DFT results

LaNiGa₂ (No. 63) / DFT-r2SCAN / magnetic moment: 0.00 μB per formula unit